## LiMnBiO [Pmma]
BEEF-vdW results
net moment: 0.00 μB per atom

## NaNpW2O8 [I-4]
r²SCAN+U results
net moment: 0.33 μB per atom